Calculated properties

At the r²SCAN with spin–orbit coupling level, electrons in β-GaAlO3 shows a Seebeck coefficient at 600 K (doping 1e+18 per cm³) of -449 μV/K, a Seebeck coefficient at 600 K (doping 1e+19 per cm³) of -255 μV/K and a Seebeck coefficient at 600 K (doping 1e+20 per cm³) of -95 μV/K.
At the HSE06 with spin–orbit coupling level, electrons in HfPdSi (Pnma) shows a Seebeck coefficient at 600 K (doping 1e+18 per cm³) of -2 μV/K, a Seebeck coefficient at 600 K (doping 1e+19 per cm³) of -3 μV/K, a Seebeck coefficient at 600 K (doping 1e+20 per cm³) of -21 μV/K and a Seebeck coefficient at 600 K (doping 1e+21 per cm³) of -45 μV/K.
According to r²SCAN with spin–orbit coupling, holes in Ba3ZrTi2O9 (P-3m1) has a Seebeck coefficient at 600 K (doping 1e+18 per cm³) of 814 μV/K, a Seebeck coefficient at 600 K (doping 1e+19 per cm³) of 615 μV/K, a Seebeck coefficient at 600 K (doping 1e+20 per cm³) of 417 μV/K and a Seebeck coefficient at 600 K (doping 1e+21 per cm³) of 220 μV/K.
According to HSE06 with spin–orbit coupling, electrons in Sr2MgCrN4 (Pmmn) has a Seebeck coefficient at 600 K (doping 1e+18 per cm³) of -646 μV/K, a Seebeck coefficient at 600 K (doping 1e+19 per cm³) of -448 μV/K, a Seebeck coefficient at 600 K (doping 1e+20 per cm³) of -252 μV/K and a Seebeck coefficient at 600 K (doping 1e+21 per cm³) of -81 μV/K.
At the HSE06 with spin–orbit coupling level, electrons in AlPO4 (I-4) shows a Seebeck coefficient at 600 K (doping 1e+18 per cm³) of -509 μV/K, a Seebeck coefficient at 600 K (doping 1e+19 per cm³) of -313 μV/K and a Seebeck coefficient at 600 K (doping 1e+20 per cm³) of -135 μV/K.
According to r²SCAN with spin–orbit coupling, electrons in akimotoite (MgSiO3) has a Seebeck coefficient at 600 K (doping 1e+18 per cm³) of -467 μV/K, a Seebeck coefficient at 600 K (doping 1e+19 per cm³) of -273 μV/K and a Seebeck coefficient at 600 K (doping 1e+20 per cm³) of -106 μV/K.
At the r²SCAN with spin–orbit coupling level, holes in EuGe2-type BaSi2 (remark: The undoped crystal's own electrons and holes change the coefficient by 10 μV/K or more up to 10²¹ per cm³ at 300 K, up to 10²¹ at 600 K and up to 10²¹ at 900 K, and the second set's often at heavier doping and lower temperature too. Those values, of which some even have their sign reversed, hang on the overlap, and on giving electrons and holes the same relaxation time. r2SCAN can close a real gap. HSE06 gives these bands no gap) shows a Seebeck coefficient at 600 K (doping 1e+18 per cm³) of -3 μV/K, a Seebeck coefficient at 600 K (doping 1e+19 per cm³) of -3 μV/K, a Seebeck coefficient at 600 K (doping 1e+20 per cm³) of -3 μV/K and a Seebeck coefficient at 600 K (doping 1e+21 per cm³) of -1 μV/K.
At the HSE06 with spin–orbit coupling level, electrons in BaCu2S2 (Pnma) shows a Seebeck coefficient at 600 K (doping 1e+18 per cm³) of -613 μV/K, a Seebeck coefficient at 600 K (doping 1e+19 per cm³) of -415 μV/K, a Seebeck coefficient at 600 K (doping 1e+20 per cm³) of -221 μV/K and a Seebeck coefficient at 600 K (doping 1e+21 per cm³) of -61 μV/K.
According to r²SCAN with spin–orbit coupling, electrons in InGeO3 (C2/c) has a Seebeck coefficient at 600 K (doping 1e+18 per cm³) of -718 μV/K, a Seebeck coefficient at 600 K (doping 1e+19 per cm³) of -520 μV/K, a Seebeck coefficient at 600 K (doping 1e+20 per cm³) of -322 μV/K and a Seebeck coefficient at 600 K (doping 1e+21 per cm³) of -135 μV/K.
According to HSE06 with spin–orbit coupling, electrons in K2Cd(SeO3)2 (R-3m) has a Seebeck coefficient at 600 K (doping 1e+18 per cm³) of -611 μV/K, a Seebeck coefficient at 600 K (doping 1e+19 per cm³) of -415 μV/K, a Seebeck coefficient at 600 K (doping 1e+20 per cm³) of -242 μV/K and a Seebeck coefficient at 600 K (doping 1e+21 per cm³) of -139 μV/K.
According to HSE06 with spin–orbit coupling, electrons in rhombohedral BaTiO3 has a Seebeck coefficient at 600 K (doping 1e+18 per cm³) of -750 μV/K, a Seebeck coefficient at 600 K (doping 1e+19 per cm³) of -552 μV/K, a Seebeck coefficient at 600 K (doping 1e+20 per cm³) of -356 μV/K and a Seebeck coefficient at 600 K (doping 1e+21 per cm³) of -177 μV/K.
At the HSE06 with spin–orbit coupling level, electrons in CuAl2AsSe2 (I-4m2) shows a Seebeck coefficient at 600 K (doping 1e+18 per cm³) of -410 μV/K, a Seebeck coefficient at 600 K (doping 1e+19 per cm³) of -224 μV/K and a Seebeck coefficient at 600 K (doping 1e+20 per cm³) of -107 μV/K.
At the HSE06 with spin–orbit coupling level, holes in Mg3BN3 (P63/mmc) shows a Seebeck coefficient at 600 K (doping 1e+18 per cm³) of 778 μV/K, a Seebeck coefficient at 600 K (doping 1e+19 per cm³) of 580 μV/K, a Seebeck coefficient at 600 K (doping 1e+20 per cm³) of 382 μV/K and a Seebeck coefficient at 600 K (doping 1e+21 per cm³) of 185 μV/K.
At the HSE06 with spin–orbit coupling level, holes in Mg2TeSe (P3m1) shows a Seebeck coefficient at 600 K (doping 1e+18 per cm³) of 569 μV/K, a Seebeck coefficient at 600 K (doping 1e+19 per cm³) of 372 μV/K, a Seebeck coefficient at 600 K (doping 1e+20 per cm³) of 180 μV/K and a Seebeck coefficient at 600 K (doping 1e+21 per cm³) of 53 μV/K.
According to HSE06 with spin–orbit coupling, holes in SnSe5 (C2/m) has a Seebeck coefficient at 600 K (doping 1e+18 per cm³) of 642 μV/K, a Seebeck coefficient at 600 K (doping 1e+19 per cm³) of 449 μV/K, a Seebeck coefficient at 600 K (doping 1e+20 per cm³) of 257 μV/K and a Seebeck coefficient at 600 K (doping 1e+21 per cm³) of 95 μV/K.
At the r²SCAN with spin–orbit coupling level, electrons in Zn2SnS4 (I-42m) shows a Seebeck coefficient at 600 K (doping 1e+18 per cm³) of -427 μV/K, a Seebeck coefficient at 600 K (doping 1e+19 per cm³) of -236 μV/K, a Seebeck coefficient at 600 K (doping 1e+20 per cm³) of -92 μV/K and a Seebeck coefficient at 600 K (doping 1e+21 per cm³) of -72 μV/K.